r²SCAN run on Ni2AuSn in F-43m finished: unit cell volume (Z = 4) = 236.9 Å³
PBE0 run on Sr2Hf3O8 in C2/m finished: unit cell volume (26 atoms) = 394.9 Å³, volume per atom = 15.19 Å³
r²SCAN+rVV10 run on metacinnabar (HgS) finished: unit cell volume (8 atoms) = 204.9 Å³
r²SCAN run on KNaSiF6 in P312 finished: unit cell volume (9 atoms) = 135.6 Å³, volume per atom = 15.07 Å³
vdW-DF3-opt1 run on RhNi2Al3 in P-3m1 finished: unit cell volume (Z = 1) = 74.73 Å³
PBE+rVV10L run on Ca2TiRuO6 in I4/m finished: unit cell volume = 229.1 Å³, number of atoms in the cell = 20, volume per atom = 11.46 Å³
PBEsol run on CuP2O6 in I4_122 finished: unit cell volume (Z = 4) = 973.4 Å³
LDA run on Y4Te3Se3S in C2 finished: unit cell volume = 601.8 Å³, number of atoms in the cell = 22
r²SCAN run on Zr2CBi in P6_3/mmc finished: unit cell volume = 150.6 Å³, number of atoms in the cell = 8
r²SCAN run on PbGe12Si11O48 in C2 finished: unit cell volume = 1909 Å³, number of atoms in the cell = 144
MS2 run on zinc-blende AlP in F-43m finished: unit cell volume = 164.2 Å³, number of formula units Z = 4
optB86b-vdW run on Al in Fm-3m finished: unit cell volume = 65.64 Å³, number of atoms in the cell = 4, volume per atom = 16.41 Å³
PBEsol run on MoCrSb4 in Cm finished: unit cell volume = 246.4 Å³, number of atoms in the cell = 12, volume per atom = 20.53 Å³
r²SCAN+rVV10 run on RbPdPS4 in I4/mcm finished: unit cell volume (Z = 4) = 802.8 Å³
HSEsol run on Lu11HfSb3SiO28 in C2/m finished: unit cell volume (88 atoms) = 1051 Å³, volume per atom = 11.94 Å³
r²SCAN run on La2ScSi2 in Immm finished: unit cell volume (10 atoms) = 257.7 Å³